First-principles data

| crystal | symmetry | functional | imaginary refractive index k of the film at 248 nm | film n at 248 nm |
|---|---|---|---|---|
| Bi2CdIr2Zr | I-42d, #122 | r²SCAN+rVV10, with independent particles | 2.54 | 2.52 |